Calculated properties

r²SCAN predicts that Ti2CoIr2CuAl2 (P-4m2) has a main component Vzz of the EFG tensor at Ti of -0.46 ×10²¹ V/m², an EFG asymmetry (Ti) of 0.93, a magnitude of the Ti quadrupole coupling constant of 2.78 MHz, a frequency of the uppermost Ti NQR line of 0.539 MHz, a main component Vzz of the EFG tensor at Co of 0.09 ×10²¹ V/m² and an EFG asymmetry (Co) of 0.00.
r²SCAN gives MnNi4Zn3 (R-3m) a main component Vzz of the EFG tensor at Mn of -0.46 ×10²¹ V/m², an EFG asymmetry (Mn) of 0.00, a magnitude of the Mn quadrupole coupling constant of 3.64 MHz and a frequency of the uppermost Mn NQR line of 1.09 MHz.
r2SCAN+U gives Cu6CrO8 (Pm-3) a main component Vzz of the EFG tensor at Cu of -3.06 ×10²¹ V/m², an EFG asymmetry (Cu) of 0.95, a magnitude of the Cu quadrupole coupling constant of 16.3 MHz, a frequency of the uppermost Cu NQR line of 9.27 MHz, a main component Vzz of the EFG tensor at Cr of -0.82 ×10²¹ V/m² and an EFG asymmetry (Cr) of 0.00.
r²SCAN predicts that NiZnGe (P4/nmm) has a main component Vzz of the EFG tensor at Ni of 0.49 ×10²¹ V/m², an EFG asymmetry (Ni) of 0.00, a magnitude of the Ni quadrupole coupling constant of 1.93 MHz, a frequency of the uppermost Ni NQR line of 0.964 MHz, a main component Vzz of the EFG tensor at Zn of -3.91 ×10²¹ V/m² and an EFG asymmetry (Zn) of 0.00.
r2SCAN+U predicts that Fe2(PO4)3 (R-3c) has a main component Vzz of the EFG tensor at Fe of 0.74 ×10²¹ V/m², an EFG asymmetry (Fe) of 0.00, a main component Vzz of the EFG tensor at P of -0.84 ×10²¹ V/m² and an EFG asymmetry (P) of 0.87.
r2SCAN+U+rVV10 predicts that FeGe2F6 (C2/c) has a main component Vzz of the EFG tensor at Fe of 18.4 ×10²¹ V/m², an EFG asymmetry (Fe) of 0.63, a main component Vzz of the EFG tensor at Ge of -12.2 ×10²¹ V/m², an EFG asymmetry (Ge) of 0.50, a magnitude of the Ge quadrupole coupling constant of 57.8 MHz and a frequency of the uppermost Ge NQR line of 9.44 MHz.
r2SCAN+rVV10 predicts that Y3HfSb4 (P2/c) has a main component Vzz of the EFG tensor at Hf of 1.57 ×10²¹ V/m², an EFG asymmetry (Hf) of 0.07, a magnitude of the Hf quadrupole coupling constant of 128 MHz and a frequency of the uppermost Hf NQR line of 27.4 MHz.
r²SCAN predicts that Cu3Al (P4/mmm) has a main component Vzz of the EFG tensor at Al of -0.05 ×10²¹ V/m², an EFG asymmetry (Al) of 0.00, a magnitude of the Al quadrupole coupling constant of 0.188 MHz and a frequency of the uppermost Al NQR line of 0.056 MHz.
r²SCAN gives Y2Ni3AlGe4 (P-4m2) a main component Vzz of the EFG tensor at Y of 4.08 ×10²¹ V/m², an EFG asymmetry (Y) of 0.08, a main component Vzz of the EFG tensor at Al of -0.82 ×10²¹ V/m², an EFG asymmetry (Al) of 0.00, a magnitude of the Al quadrupole coupling constant of 2.91 MHz and a frequency of the uppermost Al NQR line of 0.873 MHz.
r²SCAN gives SrScPO (Pmc2_1) a main component Vzz of the EFG tensor at Sr of -3.85 ×10²¹ V/m², an EFG asymmetry (Sr) of 0.54, a magnitude of the Sr quadrupole coupling constant of 28.4 MHz, a frequency of the uppermost Sr NQR line of 4.62 MHz, a main component Vzz of the EFG tensor at Sc of -4.68 ×10²¹ V/m² and an EFG asymmetry (Sc) of 0.98.
r2SCAN+U gives Na2USnCl8 (P2/m) a main component Vzz of the EFG tensor at Na of 0.70 ×10²¹ V/m², an EFG asymmetry (Na) of 0.39, a magnitude of the Na quadrupole coupling constant of 1.77 MHz, a frequency of the uppermost Na NQR line of 0.908 MHz, a main component Vzz of the EFG tensor at Sn of -16.5 ×10²¹ V/m² and an EFG asymmetry (Sn) of 0.21.
r²SCAN predicts that CsC4O2N2H3S (C2/m) has a main component Vzz of the EFG tensor at S of 21.6 ×10²¹ V/m², an EFG asymmetry (S) of 0.59, a magnitude of the S quadrupole coupling constant of 36.3 MHz and a frequency of the uppermost S NQR line of 19.2 MHz.
r2SCAN+rVV10 predicts that TlHgIBr2 (P2_1/m) has a main component Vzz of the EFG tensor at Tl of -2.48 ×10²¹ V/m², a main component Vzz of the EFG tensor at I of 59.6 ×10²¹ V/m², an EFG asymmetry (I) of 0.24, a magnitude of the I quadrupole coupling constant of 992 MHz and a frequency of the uppermost I NQR line of 294 MHz.
r2SCAN+rVV10 predicts that C4H12GaNO (P2_1/c) has a main component Vzz of the EFG tensor at N of -9.45 ×10²¹ V/m², an EFG asymmetry (N) of 0.84, a magnitude of the N quadrupole coupling constant of 4.67 MHz, a frequency of the uppermost N NQR line of 4.48 MHz, a main component Vzz of the EFG tensor at Ga of -18.1 ×10²¹ V/m² and an EFG asymmetry (Ga) of 0.65.
r²SCAN predicts that Ga2Ge2O7 (C2/m) has a main component Vzz of the EFG tensor at Ga of -3.52 ×10²¹ V/m², an EFG asymmetry (Ga) of 0.61, a magnitude of the Ga quadrupole coupling constant of 14.5 MHz, a frequency of the uppermost Ga NQR line of 7.70 MHz, a main component Vzz of the EFG tensor at Ge of 3.67 ×10²¹ V/m² and an EFG asymmetry (Ge) of 0.46.
r2SCAN+rVV10 predicts that Ag2SbCl8 (C2/m) has a main component Vzz of the EFG tensor at Ag of -6.11 ×10²¹ V/m², an EFG asymmetry (Ag) of 0.87, a main component Vzz of the EFG tensor at Sb of -2.53 ×10²¹ V/m², an EFG asymmetry (Sb) of 0.80, a magnitude of the Sb quadrupole coupling constant of 33.2 MHz and a frequency of the uppermost Sb NQR line of 9.07 MHz.
r2SCAN+rVV10 gives NbW3S8 (Pmm2) a main component Vzz of the EFG tensor at Nb of -6.01 ×10²¹ V/m², an EFG asymmetry (Nb) of 0.03, a magnitude of the Nb quadrupole coupling constant of 46.5 MHz and a frequency of the uppermost Nb NQR line of 7.75 MHz.
r2SCAN+rVV10 gives SrBSe3 (P2_1/c) a main component Vzz of the EFG tensor at Sr of 3.82 ×10²¹ V/m², an EFG asymmetry (Sr) of 0.42, a magnitude of the Sr quadrupole coupling constant of 28.2 MHz, a frequency of the uppermost Sr NQR line of 4.62 MHz, a main component Vzz of the EFG tensor at B of 2.22 ×10²¹ V/m² and an EFG asymmetry (B) of 0.44.
r²SCAN gives NbPd4Cu5 (P-1) a main component Vzz of the EFG tensor at Nb of 3.64 ×10²¹ V/m², an EFG asymmetry (Nb) of 0.91, a magnitude of the Nb quadrupole coupling constant of 28.2 MHz and a frequency of the uppermost Nb NQR line of 4.37 MHz.
r²SCAN predicts that Ba2SrF6 (Immm) has a main component Vzz of the EFG tensor at Ba of -1.61 ×10²¹ V/m², an EFG asymmetry (Ba) of 0.14, a magnitude of the Ba quadrupole coupling constant of 9.20 MHz, a frequency of the uppermost Ba NQR line of 4.61 MHz, a main component Vzz of the EFG tensor at Sr of -1.14 ×10²¹ V/m² and an EFG asymmetry (Sr) of 0.66.
r²SCAN predicts that MgPdGa (Pnma) has a main component Vzz of the EFG tensor at Mg of -0.90 ×10²¹ V/m², an EFG asymmetry (Mg) of 0.64, a magnitude of the Mg quadrupole coupling constant of 4.31 MHz, a frequency of the uppermost Mg NQR line of 1.21 MHz, a main component Vzz of the EFG tensor at Pd of 2.89 ×10²¹ V/m² and an EFG asymmetry (Pd) of 0.63.
r²SCAN gives TlYBeF6 (P2_1/m) a main component Vzz of the EFG tensor at Tl of 2.64 ×10²¹ V/m², an EFG asymmetry (Tl) of 0.64, a main component Vzz of the EFG tensor at Y of 3.58 ×10²¹ V/m², an EFG asymmetry (Y) of 0.64, a main component Vzz of the EFG tensor at Be of -0.07 ×10²¹ V/m² and an EFG asymmetry (Be) of 0.74.
r2SCAN+rVV10 gives C14H14N8NiO2 (P2_1/c) a main component Vzz of the EFG tensor at Ni of -2.57 ×10²¹ V/m², an EFG asymmetry (Ni) of 0.12, a magnitude of the Ni quadrupole coupling constant of 10.1 MHz, a frequency of the uppermost Ni NQR line of 5.05 MHz, a main component Vzz of the EFG tensor at O of -18.4 ×10²¹ V/m² and an EFG asymmetry (O) of 0.33.
r²SCAN gives RhPdGaAl (P4mm) a main component Vzz of the EFG tensor at Rh of 3.23 ×10²¹ V/m², an EFG asymmetry (Rh) of 0.00, a main component Vzz of the EFG tensor at Pd of 2.00 ×10²¹ V/m², an EFG asymmetry (Pd) of 0.00, a magnitude of the Pd quadrupole coupling constant of 31.9 MHz and a frequency of the uppermost Pd NQR line of 9.57 MHz.